At the HSE06 + spin-orbit coupling level, electron carriers in GaSiTe3 in P-31m shows a maximum power factor per unit relaxation time (PF/τ) at 300 K of 9.3 ×10¹⁰ W/(m K² s), a maximum power factor per unit relaxation time (PF/τ) at 600 K of 28 ×10¹⁰ W/(m K² s) and a maximum power factor per unit relaxation time (PF/τ) at 900 K of 48 ×10¹⁰ W/(m K² s).

At the r²SCAN + spin-orbit coupling level, p-type conduction in ZnC2O4N4H6 in Pc shows a maximum power factor per unit relaxation time (PF/τ) at 300 K of 22 ×10¹⁰ W/(m K² s), a maximum power factor per unit relaxation time (PF/τ) at 600 K of 33 ×10¹⁰ W/(m K² s) and a maximum power factor per unit relaxation time (PF/τ) at 900 K of 33 ×10¹⁰ W/(m K² s).

At the r²SCAN + spin-orbit coupling level, p-type conduction in BiSe2 in C2/m (remark: The undoped crystal's own electrons and holes change the coefficient by 10 μV/K or more up to 10¹⁹ per cm³ at 600 K and up to 10²⁰ at 900 K, and the second set's often at heavier doping and lower temperature too. Those values, of which some even have their sign reversed, hang on the gap, and on giving electrons and holes the same relaxation time. r2SCAN usually makes a gap too narrow. HSE06 gives these bands a gap of 0.45 eV) shows a maximum power factor per unit relaxation time (PF/τ) at 300 K of 20 ×10¹⁰ W/(m K² s), a maximum power factor per unit relaxation time (PF/τ) at 600 K of 43 ×10¹⁰ W/(m K² s) and a maximum power factor per unit relaxation time (PF/τ) at 900 K of 66 ×10¹⁰ W/(m K² s).

According to r²SCAN + spin-orbit coupling, electron carriers in beta-PbO2 in P42/mnm (remark: The undoped crystal's own electrons and holes change the coefficient by 10 μV/K or more up to 10²⁰ per cm³ at 300 K, up to 10²⁰ at 600 K and up to 10²⁰ at 900 K, and the second set's often at heavier doping and lower temperature too. Those values hang on the overlap, and on giving electrons and holes the same relaxation time. r2SCAN can close a real gap) has a maximum power factor per unit relaxation time (PF/τ) at 300 K of 3.1 ×10¹⁰ W/(m K² s), a maximum power factor per unit relaxation time (PF/τ) at 600 K of 2.9 ×10¹⁰ W/(m K² s) and a maximum power factor per unit relaxation time (PF/τ) at 900 K of 5.5 ×10¹⁰ W/(m K² s).

At the HSE06 + spin-orbit coupling level, electron carriers in Ba2Lu2O5 in P4/mmm shows a maximum power factor per unit relaxation time (PF/τ) at 300 K of 3.4 ×10¹⁰ W/(m K² s), a maximum power factor per unit relaxation time (PF/τ) at 600 K of 9.3 ×10¹⁰ W/(m K² s) and a maximum power factor per unit relaxation time (PF/τ) at 900 K of 17 ×10¹⁰ W/(m K² s).

At the HSE06 + spin-orbit coupling level, holes in Sr2BN2Cl in Pnma shows a maximum power factor per unit relaxation time (PF/τ) at 300 K of 13 ×10¹⁰ W/(m K² s).

At the HSE06 + spin-orbit coupling level, electrons in BiPO4 in P21/m shows a maximum power factor per unit relaxation time (PF/τ) at 300 K of 24 ×10¹⁰ W/(m K² s), a maximum power factor per unit relaxation time (PF/τ) at 600 K of 42 ×10¹⁰ W/(m K² s) and a maximum power factor per unit relaxation time (PF/τ) at 900 K of 51 ×10¹⁰ W/(m K² s).

At the HSE06 + spin-orbit coupling level, electrons in Hf3TiO8 in P-1 (remark: The electrons are so heavy that they may hop rather than move in bands, which the calculation assumes) shows a maximum power factor per unit relaxation time (PF/τ) at 300 K of 7.0 ×10¹⁰ W/(m K² s), a maximum power factor per unit relaxation time (PF/τ) at 600 K of 6.0 ×10¹⁰ W/(m K² s) and a maximum power factor per unit relaxation time (PF/τ) at 900 K of 5.3 ×10¹⁰ W/(m K² s).

At the HSE06 + spin-orbit coupling level, p-type conduction in SrZrO3 in Pnma shows a maximum power factor per unit relaxation time (PF/τ) at 300 K of 28 ×10¹⁰ W/(m K² s), a maximum power factor per unit relaxation time (PF/τ) at 600 K of 43 ×10¹⁰ W/(m K² s) and a maximum power factor per unit relaxation time (PF/τ) at 900 K of 50 ×10¹⁰ W/(m K² s).

At the r²SCAN + spin-orbit coupling level, holes in V3Zn2N in P4132 (remark: The undoped crystal's own electrons and holes change the coefficient by 10 μV/K or more up to 10²¹ per cm³ at 300 K, up to 10²¹ at 600 K and up to 10²¹ at 900 K, and the second set's often at heavier doping and lower temperature too. Those values, of which some even have their sign reversed, hang on the overlap, and on giving electrons and holes the same relaxation time. r2SCAN can close a real gap. HSE06 gives these bands no gap) shows a maximum power factor per unit relaxation time (PF/τ) at 300 K of 0.15 ×10¹⁰ W/(m K² s), a maximum power factor per unit relaxation time (PF/τ) at 600 K of 0.45 ×10¹⁰ W/(m K² s) and a maximum power factor per unit relaxation time (PF/τ) at 900 K of 2.3 ×10¹⁰ W/(m K² s).

At the r²SCAN + spin-orbit coupling level, p-type conduction in LaSeF in P-6m2 shows a maximum power factor per unit relaxation time (PF/τ) at 300 K of 6.1 ×10¹⁰ W/(m K² s), a maximum power factor per unit relaxation time (PF/τ) at 600 K of 19 ×10¹⁰ W/(m K² s) and a maximum power factor per unit relaxation time (PF/τ) at 900 K of 37 ×10¹⁰ W/(m K² s).

According to r²SCAN + spin-orbit coupling, electrons in Sr4(CN2)N2 in Pnma has a maximum power factor per unit relaxation time (PF/τ) at 300 K of 2.8 ×10¹⁰ W/(m K² s), a maximum power factor per unit relaxation time (PF/τ) at 600 K of 7.2 ×10¹⁰ W/(m K² s) and a maximum power factor per unit relaxation time (PF/τ) at 900 K of 11 ×10¹⁰ W/(m K² s).

At the r²SCAN + spin-orbit coupling level, electron carriers in AgZnInF6 in P-31c shows a maximum power factor per unit relaxation time (PF/τ) at 300 K of 2.9 ×10¹⁰ W/(m K² s), a maximum power factor per unit relaxation time (PF/τ) at 600 K of 8.6 ×10¹⁰ W/(m K² s) and a maximum power factor per unit relaxation time (PF/τ) at 900 K of 16 ×10¹⁰ W/(m K² s).

According to r²SCAN + spin-orbit coupling, electron carriers in MgHgZn2S4 in I-42m has a maximum power factor per unit relaxation time (PF/τ) at 300 K of 1.8 ×10¹⁰ W/(m K² s), a maximum power factor per unit relaxation time (PF/τ) at 600 K of 5.0 ×10¹⁰ W/(m K² s) and a maximum power factor per unit relaxation time (PF/τ) at 900 K of 8.8 ×10¹⁰ W/(m K² s).

According to r²SCAN + spin-orbit coupling, holes in Sr6Y2Al4O15 in C2 (remark: The holes are so heavy that they may hop rather than move in bands, which the calculation assumes) has a maximum power factor per unit relaxation time (PF/τ) at 300 K of 3.8 ×10¹⁰ W/(m K² s), a maximum power factor per unit relaxation time (PF/τ) at 600 K of 4.9 ×10¹⁰ W/(m K² s) and a maximum power factor per unit relaxation time (PF/τ) at 900 K of 5.2 ×10¹⁰ W/(m K² s).

At the r²SCAN + spin-orbit coupling level, p-type conduction in Ag2SnTe2S in Cmc21 (remark: The undoped crystal's own electrons and holes change the coefficient by 10 μV/K or more up to 10¹⁹ per cm³ at 300 K, up to 10²⁰ at 600 K and up to 10²⁰ at 900 K, and the second set's often at heavier doping and lower temperature too. Those values, of which some even have their sign reversed, hang on the gap, and on giving electrons and holes the same relaxation time. r2SCAN usually makes a gap too narrow. HSE06 gives these bands a gap of 0.52 eV) shows a maximum power factor per unit relaxation time (PF/τ) at 300 K of 9.4 ×10¹⁰ W/(m K² s), a maximum power factor per unit relaxation time (PF/τ) at 600 K of 19 ×10¹⁰ W/(m K² s) and a maximum power factor per unit relaxation time (PF/τ) at 900 K of 26 ×10¹⁰ W/(m K² s).